MgY2Zn2Cd2 (C2/m, #12) by DFT-HSE06 => volume of the unit cell (14 atoms) 314.9 Å³
Ca3ZnO4 (Pm-3m, #221) by AM05 => volume of the unit cell (Z = 1) 102.3 Å³
AgO2 (Fd-3m, #227) by vdW-DF2 => volume of the unit cell 809.8 Å³, number of atoms in the cell 48
PdCoNi6 (R-3m, #166) by PET-OMat-S (machine-learned potential) => volume of the unit cell (hexagonal axes, Z = 3) 276.2 Å³, volume per atom 11.51 Å³
CdSn3Te4 (Pm-3m, #221) by DFT-PBEsol => volume of the unit cell (Z = 1) 239.4 Å³
BaAlSiH (P3m1, #156) by DFT (LDA) => volume of the unit cell 79.32 Å³, number of atoms in the cell 4, volume per atom 19.83 Å³
TiTaF7 (I4/mmm, #139) by r2SCAN+U+rVV10 => volume of the unit cell 445.0 Å³, number of formula units Z 4
Mo4Mn9As (P63/mmc) by DFT-PBE => volume of the unit cell 409.9 Å³, number of formula units Z 2
TlCuTe (P213) by r2SCAN+rVV10 => volume of the unit cell (Z = 4) 325.4 Å³
FeGe2 (iron digermanide) (I4/mcm, #140) by MS2 => volume of the unit cell (12 atoms) 164.9 Å³
SrSn2Br5Cl (Cm, #8) by DFT-PBEsol => volume of the unit cell 586.0 Å³, number of atoms in the cell 18
Li2GeIrO6 (R3, #146) by DFT-r2SCAN => volume of the unit cell (hexagonal axes) 278.4 Å³, number of formula units Z 3, volume per atom 9.280 Å³
C11b HfPd2 by DFT-r2SCAN => volume of the unit cell (6 atoms) 101.0 Å³
NbTi3O8 (P63mc, #186) by GFN1-xTB (tight binding) => volume of the unit cell (Z = 2) 244.6 Å³
SrZn2GeSi (I4mm, #107) by DFT-PBEsol => volume of the unit cell (10 atoms) 191.3 Å³
ScVO4 (scandium orthovanadate) (C2/m, #12) by DFT-PBEsol => volume of the unit cell (24 atoms) 299.6 Å³